Simulation summary

Within DFT (r2SCAN), scheelite-type neodymium arsenate (remark: 4f levels left out) is found to have a gap slope with pressure of 40.6 meV/GPa, a calculated gap slope with log volume of -6.02 eV, a calculated least direct gap slope with log volume of -6.02 eV and a hydrostatic bulk modulus of 148 GPa. Within r²SCAN+rVV10, Ba3AsP2 (space group P-62m, No. 189) is found to have a gap slope with pressure of -15.3 meV/GPa, a calculated gap slope with log volume of 0.61 eV, a calculated least direct gap slope with log volume of 0.63 eV and a hydrostatic bulk modulus of 39.8 GPa. Within r²SCAN+rVV10, BGSe (space group Pc, No. 7) is found to have a gap slope with pressure of 41.9 meV/GPa, a calculated gap slope with log volume of -1.48 eV, a calculated least direct gap slope with log volume of -1.48 eV and a hydrostatic bulk modulus of 35.3 GPa. Within DFT (r2SCAN), BaPt2S4 (space group P21/m) is found to have a gap slope with pressure of -19.3 meV/GPa, a calculated gap slope with log volume of 1.03 eV, a calculated least direct gap slope with log volume of -0.12 eV and a hydrostatic bulk modulus of 53.1 GPa. Within r²SCAN+U, FeInO3 (space group R-3, No. 148) is found to have a gap slope with pressure of -0.3 meV/GPa, a calculated gap slope with log volume of 0.06 eV, a log moment slope with log volume of 0.02 and a hydrostatic bulk modulus of 193 GPa. CrO(PO4) (space group Pnma, No. 62) was studied in r²SCAN+U, where its gap slope with pressure equals -55.2 meV/GPa, its calculated gap slope with log volume equals 1.73 eV, its calculated least direct gap slope with log volume equals 1.73 eV, its log moment slope with log volume equals -0.01 and its hydrostatic bulk modulus equals 31.3 GPa. Within DFT (r2SCAN), BaLaCuO3 (space group Cmcm, No. 63) is found to have a gap slope with pressure of 33.6 meV/GPa, a calculated gap slope with log volume of -1.56 eV, a calculated least direct gap slope with log volume of -0.97 eV and a hydrostatic bulk modulus of 46.4 GPa. Within r²SCAN+U, FeGeSbO6 (space group P-31c) is found to have a gap slope with pressure of 20.0 meV/GPa, a calculated gap slope with log volume of -3.82 eV, a calculated least direct gap slope with log volume of -3.82 eV, a log moment slope with log volume of 0.00 and a hydrostatic bulk modulus of 191 GPa. C12H9Cl2N5OZn2 (space group C2/c, No. 15) was studied in r²SCAN+rVV10, where its gap slope with pressure equals -79.7 meV/GPa, its calculated gap slope with log volume equals 1.29 eV, its calculated least direct gap slope with log volume equals 1.33 eV and its hydrostatic bulk modulus equals 16.2 GPa. Within DFT (r2SCAN), BaTaF7 (space group Pa-3) is found to have a gap slope with pressure of 16.7 meV/GPa, a calculated gap slope with log volume of -0.88 eV, a calculated least direct gap slope with log volume of -0.89 eV and a hydrostatic bulk modulus of 52.3 GPa. RhSiTe (space group P21/c) was studied in DFT (r2SCAN), where its gap slope with pressure equals 9.9 meV/GPa, its calculated gap slope with log volume equals -1.23 eV, its calculated least direct gap slope with log volume equals -1.99 eV and its hydrostatic bulk modulus equals 124 GPa. Within r²SCAN+rVV10, C2H2N8O3Pb (space group C2/c, No. 15) is found to have a gap slope with pressure of -23.8 meV/GPa, a calculated gap slope with log volume of 1.06 eV, a calculated least direct gap slope with log volume of 0.72 eV and a hydrostatic bulk modulus of 44.6 GPa. Within DFT (r2SCAN), strontium hexafluoroarsenate (space group I-42d, No. 122) is found to have a gap slope with pressure of -29.5 meV/GPa, a calculated gap slope with log volume of 0.20 eV, a calculated least direct gap slope with log volume of 0.09 eV and a hydrostatic bulk modulus of 6.6 GPa. Within DFT (r2SCAN), YAg(CO3)2 (space group C2/c, No. 15) is found to have a gap slope with pressure of -0.7 meV/GPa, a calculated gap slope with log volume of 0.04 eV, a calculated least direct gap slope with log volume of -0.08 eV and a hydrostatic bulk modulus of 55.9 GPa. Ti2Mn2CoRhGe2 (space group P-4m2, No. 115) was studied in DFT (r2SCAN), where its gap slope with pressure equals 1.3 meV/GPa, its calculated gap slope with log volume equals -0.29 eV, its calculated least direct gap slope with log volume equals -0.24 eV and its hydrostatic bulk modulus equals 222 GPa. Within DFT (r2SCAN), rubidium pentafluoroantimonate (space group Cmcm, No. 63) is found to have a gap slope with pressure of 54.1 meV/GPa, a calculated gap slope with log volume of -1.20 eV, a calculated least direct gap slope with log volume of -1.17 eV and a hydrostatic bulk modulus of 22.2 GPa. Within DFT (r2SCAN), Y3GaO6 (space group Cmc21) is found to have a gap slope with pressure of 23.2 meV/GPa, a calculated gap slope with log volume of -3.47 eV, a calculated least direct gap slope with log volume of -3.89 eV and a hydrostatic bulk modulus of 149 GPa. SrLa2Se4 (space group I-42d, No. 122) was studied in r²SCAN+rVV10, where its gap slope with pressure equals -20.0 meV/GPa, its calculated gap slope with log volume equals 1.23 eV, its calculated least direct gap slope with log volume equals 1.23 eV and its hydrostatic bulk modulus equals 61.5 GPa. ZnGaAsS (space group R3m) was studied in DFT (r2SCAN), where its gap slope with pressure equals 66.4 meV/GPa, its calculated gap slope with log volume equals -4.90 eV, its calculated least direct gap slope with log volume equals -4.90 eV and its hydrostatic bulk modulus equals 73.8 GPa. Ca4As2S (space group I-42d, No. 122) was studied in DFT (r2SCAN), where its gap slope with pressure equals -10.6 meV/GPa, its calculated gap slope with log volume equals 0.50 eV, its calculated least direct gap slope with log volume equals 0.50 eV and its hydrostatic bulk modulus equals 47.2 GPa. Within DFT (r2SCAN), MgSnF4 (space group P-1, No. 2) is found to have a gap slope with pressure of -75.7 meV/GPa, a calculated gap slope with log volume of 2.71 eV, a calculated least direct gap slope with log volume of 4.15 eV and a hydrostatic bulk modulus of 35.8 GPa. Dy2OS2 (space group P21/c) was studied in DFT (r2SCAN) (remark: 4f levels left out), where its gap slope with pressure equals -17.4 meV/GPa, its calculated gap slope with log volume equals 1.72 eV, its calculated least direct gap slope with log volume equals 2.22 eV and its hydrostatic bulk modulus equals 98.7 GPa. Within r²SCAN+rVV10, BaCaTe2 (space group R-3m, No. 166) is found to have a gap slope with pressure of -67.3 meV/GPa, a calculated gap slope with log volume of 2.46 eV, a calculated least direct gap slope with log volume of 1.80 eV and a hydrostatic bulk modulus of 36.6 GPa. BaB5O7F3 (space group Cmc21, No. 36) was studied in DFT (r2SCAN), where its gap slope with pressure equals 168 meV/GPa, its calculated gap slope with log volume equals -4.52 eV, its calculated least direct gap slope with log volume equals -4.52 eV and its hydrostatic bulk modulus equals 26.9 GPa.